Simulation summary

Crystal & Symmetry & Case & Functional & Remark & Result \\
\hline
HfS$_2$ (hafnium disulfide) & R$\bar{3}$m, no. 166 & Nb incorporated on the Hf sublattice & r2SCAN+rVV10 with HSE06 band edges & - & zero phonon line (hole capture at charge 0) 1.06 eV; relaxation energy (hole capture at charge 0) 0.30 eV; mean phonon energy (hole capture at charge 0) 32 meV; lower bound on the Huang Rhys factor (hole capture at charge 0) 9.5; classical barrier to nonradiative capture (hole capture at charge 0) 0.46 eV; emission peak if radiative (hole capture at charge 0) 0.75 eV \\
HfSiO$_4$ (hafnium silicate) & I4$_1$/amd, no. 141 & native Hf interstitial & r2SCAN with HSE06 band edges & - & zero phonon line (electron capture at charge +4) 4.08 eV; mean phonon energy (electron capture at charge +4) 52 meV; emission width at 300 K (electron capture at charge +4) 0.78 eV \\
2H-copper indium oxide & - & In-on-Cu antisite defect & r2SCAN with HSE06 band edges & further charges may be stable & zero phonon line (electron capture at charge +2) 1.12 eV; relaxation energy (electron capture at charge +2) 0.26 eV; mean phonon energy (electron capture at charge +2) 63 meV; emission peak if radiative (electron capture at charge +2) 0.86 eV \\
Sr$_4$O(SeO$_3$)Se$_2$ & Pm, no. 6 & vacant O site, on the 1a site, fractional coordinates 0.88, 0, 0.59 & r2SCAN with HSE06 band edges & further charges may be stable & zero phonon line (hole capture at charge -2) 1.93 eV; relaxation energy (hole capture at charge -2) 0.95 eV; mean phonon energy (hole capture at charge -2) 19 meV; lower bound on the Huang Rhys factor (hole capture at charge -2) 50.1; classical barrier to nonradiative capture (hole capture at charge -2) 0.26 eV; emission peak if radiative (hole capture at charge -2) 0.99 eV \\